Task: estimate the r2SCAN result for Ba2Ca5 [R-3m].
Answer: volume of the conventional unit cell (hexagonal axes) 1012 Å³ and number of atoms in the cell 21

Task: estimate the r2SCAN result for Os2TiGe [Fm-3m].
Answer: volume of the conventional unit cell 225.3 Å³ and number of atoms in the cell 16

Task: estimate the r2SCAN result for Rb6Fe2O5 [Cm].
Answer: volume of the conventional unit cell (26 atoms) 582.4 Å³

Task: estimate the HSEsol result for LaTaO4 [C2/c].
Answer: volume of the conventional unit cell (24 atoms) 321.6 Å³

Q: What does PBEsol give for Cr2Cu3Ge [P63/mmc] (remark: not the ground state)?
A: The volume of the conventional unit cell (Z = 2) is 156.5 Å³.

Q: What does SCAN give for BaRu2GeP [I4mm]?
A: The volume of the conventional unit cell is 202.8 Å³ and the number of formula units Z is 2.

Q: What does MACE-MPA-0 (machine-learned potential) give for Ir2CuZn [P4mm]?
A: The volume of the conventional unit cell is 54.79 Å³, the number of formula units Z is 1 and the volume per atom is 13.70 Å³.

Q: What does PBEsol give for Zr5SeS3 [Cm]?
A: The volume of the conventional unit cell (Z = 2) is 364.4 Å³.